Computed values

amorphous B58Si35Al7 oxide / r²SCAN+rVV10 (remark: a learned potential made the glass) / density: 2.021 g/cm3 / elastic modulus: 37.000 GPa / mean number of nearest neighbours around a cation: 3.419 / average bond length d_avg: 1.499 Å / energy of formation ΔE_f: -2.721 eV atom⁻¹
Ba₂Al₂Te₅ in Pc / r²SCAN / density: 4.79 g/cm3 / decomposition energy ΔE_d (compound minus competing phases): 41 meV atom⁻¹ / E_coh: 3.79 eV atom⁻¹
TaBTe in R3̄m / r²SCAN+D3(BJ) / density: 10.58 g/cm3 / average nearest-neighbour interatomic distance: 2.374 Å / a-axis lattice constant: 3.313 Å / unit-cell parameter c: 31.63 Å / mean distance between the tellurium site and the 3 closest atoms: 2.792 Å
Sr₂CuNiN₂ in P2₁/c / r²SCAN / density: 5.13 g/cm3 / decomposition energy ΔE_d (compound minus competing phases): 30 meV atom⁻¹ / E_coh: 4.19 eV atom⁻¹ / DOS(E_F): 0.30 per eV per atom
InWN₃ in R3̄m / r²SCAN / density: 6.17 g/cm3 / E_coh: 5.14 eV atom⁻¹
Ti₂Ge in P6̄2m / r²SCAN / density: 5.74 g/cm3 / decomposition energy ΔE_d (compound minus competing phases): -4 meV atom⁻¹ / E_coh: 5.09 eV atom⁻¹ / DOS(E_F): 0.54 per eV per atom
smithsonite (ZnCO3) in R-3c / r²SCAN+rVV10 / density: 4.51 g/cm3 / decomposition energy ΔE_d (compound minus competing phases): -127 meV atom⁻¹ / E_coh: 5.19 eV atom⁻¹ [expt.: density 4.43 g/cm³ (smithsonite, calcite type, specific gravity)]
Sr₂GaRuO₆ in Fm3̄m / r²SCAN / density: 6.18 g/cm3